Computed values

1. Pt2Ag3 (I4/mmm, #139): PBEsol unit-cell volume 158.4 Å³, number of atoms in the cell 10, volume per atom 15.84 Å³
2. HfPd7 (Fm-3m): r2SCAN unit-cell volume 492.6 Å³, number of formula units Z 4
3. NbTa2C2 (R-3m, #166): PET-OMAD-S (machine-learned potential) conventional cell volume (hexagonal axes, 15 atoms) 188.9 Å³, volume per atom 12.59 Å³
4. Co2NiSi6 (P-3m1, #164): PBEsol cell volume V 113.3 Å³, number of formula units Z 1, volume per atom 12.59 Å³
5. PdAuSb2 (P-3m1, #164): vdW-DF2 unit cell volume 102.7 Å³, number of formula units Z 1
6. Mg4NiTl (I422, #97): HSE06 cell volume V (Z = 2) 243.7 Å³
7. Zn3V2O8 (Cmce, #64): r2SCAN unit cell volume 575.6 Å³, number of formula units Z 4
8. Li2CrMoS4 (P2/m, #10): r2SCAN cell volume V (Z = 1) 133.5 Å³
9. Chevrel phase CdMo6Se8: r2SCAN unit cell volume (hexagonal axes) 945.5 Å³, number of atoms in the cell 45, volume per atom 21.01 Å³
10. Zr3Pb (P63/mmc, #194): PBEsol volume of the conventional unit cell 176.6 Å³, number of atoms in the cell 8, volume per atom 22.07 Å³
11. BNbO4 (F-43m, #216): PBEsol cell volume V (Z = 4) 438.4 Å³
12. YMnFeO4 (P21/m, #11): r2SCAN volume of the conventional unit cell (Z = 2) 177.5 Å³, volume per atom 12.68 Å³